First-principles data

Q: What does r2SCAN+rVV10 give for Cu (001) bonded to PbF2 (111) (remark: this method failed a lab check: a work of adhesion's change between two substrates)?
A: The work of interfacial separation per unit area is 0.70 J m⁻², the work of adhesion (limited to the metal's work of cohesion) is 0.70 J m⁻² and the Young contact angle θY is 131 deg.

Q: What does r²SCAN give for Pt2TiGa (Pmmn)?
A: The modulus of elasticity in shear is 34.5 GPa, the Young modulus is 98.2 GPa, the Poisson's ratio (μ) is 0.42, the D_calc is 14 g/cm3, the bulk modulus B is 207 GPa and the universal elastic anisotropy index is 17.